Computed values

Formula, Symmetry, Theory, Remark, Result
CZTS (Cu2ZnSnS4), "P-42c, tetragonal", r2SCAN meta-GGA, signs depend on the cell's orientation, piezoelectric coefficient d14 3.6 pC/N; piezoelectric coefficient d36 4.6 pC/N
Ca11Al14O32, C2, r2SCAN meta-GGA, signs depend on the cell's orientation, piezoelectric coefficient d34 -3.9 pC/N; piezoelectric coefficient d36 -0.1 pC/N
Cr2MgGe4O12, "C2, monoclinic", r²SCAN+U and HSE06, signs depend on the cell's orientation, piezoelectric coefficient d34 5.6 pC/N; piezoelectric coefficient d36 2.8 pC/N
BaGeB2Se6, "P1, triclinic", r2SCAN meta-GGA, signs depend on the cell's orientation, piezoelectric coefficient d31 -1.2 pC/N; piezoelectric coefficient d32 -0.5 pC/N; piezoelectric coefficient d33 9.7 pC/N; piezoelectric coefficient d34 -5.8 pC/N; piezoelectric coefficient d35 9.9 pC/N; piezoelectric coefficient d36 13.5 pC/N
Se2S, "C2, monoclinic", r²SCAN+rVV10 and r²SCAN, signs depend on the cell's orientation, piezoelectric coefficient d14 43.4 pC/N; piezoelectric coefficient d16 -140 pC/N; piezoelectric coefficient d21 -49.8 pC/N; piezoelectric coefficient d22 31.3 pC/N; piezoelectric coefficient d23 3.0 pC/N; piezoelectric coefficient d25 -36.3 pC/N
Lu4Ba3O9, "R32, rhombohedral", r2SCAN meta-GGA, signs depend on the cell's orientation, piezoelectric coefficient d11 0.4 pC/N; piezoelectric coefficient d14 -4.0 pC/N
LiB6C, Amm2, r2SCAN meta-GGA, signs depend on the cell's orientation, piezoelectric coefficient d15 0.1 pC/N; piezoelectric coefficient d24 -1.9 pC/N; piezoelectric coefficient d31 0.1 pC/N; piezoelectric coefficient d32 -0.6 pC/N; piezoelectric coefficient d33 0.3 pC/N